DFT results

When K2S3O10 (C2) is calculated with r2SCAN+rVV10, the volume of the unit cell (30 atoms) is 476.4 Å³.

When GaMnPt (F-43m, cubic) is calculated with DFT (PBE) (remark: not the ground state), the unit cell volume is 217.6 Å³ and the number of formula units Z is 4.

When europium carbodiimide (Pnma, orthorhombic) is calculated with r2SCAN meta-GGA, the volume of the unit cell (16 atoms) is 257.0 Å³.

When B2NSb (R3m, rhombohedral) is calculated with DFT-LDA, the conventional cell volume (hexagonal axes) is 280.4 Å³ and the number of atoms in the cell is 24.

We ran HSE06 hybrid DFT on CrFe5Li6Ni3O15 (P-1, triclinic) and found that its volume of the unit cell is 536.4 Å³, its number of formula units Z is 2 and its volume per atom is 8.940 Å³.

We ran SevenNet-l3i5 (machine-learned potential) on As2OSr4 (I4mm, tetragonal) and found that its volume of the unit cell is 394.6 Å³, its number of formula units Z is 2 and its volume per atom is 28.19 Å³.

We ran DFT (PBEsol) on AuPd3 (I4/mmm, tetragonal) and found that its unit cell volume (8 atoms) is 121.1 Å³.

When CoF6LiTl2 (Immm, orthorhombic) is calculated with r2SCAN+U, the unit cell volume (Z = 2) is 276.2 Å³.